First-principles data

When LaCu3Ga2 (P63/mmc) is calculated with DFT (r2SCAN), the ε2 at 3 eV excluding the intraband (Drude) term is 10 and the ε2 at 5 eV excluding the intraband (Drude) term is 8.1.

We ran DFT (r2SCAN) on Cu8Au2Ge (C2/m) and found that its ε2 at 3 eV excluding the intraband (Drude) term is 8.2 and its ε2 at 5 eV excluding the intraband (Drude) term is 5.6.